DFT results

HSE predicts that orthorhombic tridymite (SiO₂) (C222₁, orthorhombic) (-2% uniaxial strain along [001]) has a longest O bond length in the first coordination shell of 1.611 angstrom.
r²SCAN predicts that La₂SeO₅ (Aem2, orthorhombic) (at 8 GPa) has a longest O bond length in the first coordination shell of 2.345 angstrom and a dilatation ΔV/V of -9.631 %.